* RbGeSbBr₆ (space group P312, trigonal), Mössbauer signal from 121Sb nuclei: r2SCAN+rVV10 isomer shift (IS) at the Sb site relative to InSb -9.89 mm/s, nuclear quadrupole coupling constant of antimony 0.16 mm/s, EFG tensor eigenvalue Vzz for Sb -0.37 ×10²¹ V/m², antimony electric field gradient (EFG) asymmetry parameter 0.00
* V₂B₃ (space group Cmcm, orthorhombic), biaxially strained by +2% in the (001) plane: SOGGA11 D(E) averaged from about 0.2 eV below to about 0.2 eV above EF 0.485 states/eV per atom, strain-induced change in total energy 11.51 meV/atom, avg. in-plane stress (+ = tension) 10.45 GPa
* Cs4Ge(P2Se6)2 (space group Pca21): r2SCAN-L formation energy from the elements -0.65 eV/atom
* Ni₂VTe₂Se (space group P2₁/m, monoclinic): r2SCAN+rVV10 formation energy from the elements -0.43 eV/atom